Simulation summary

[r²SCAN] GaPaRu2 (P63/mmc, hexagonal): total spin moment per formula unit = 0.00 μB
[r2SCAN+rVV10] In2PdPtRh2Sb2 (Pm, monoclinic): total magnetization = 0.00 μB per formula unit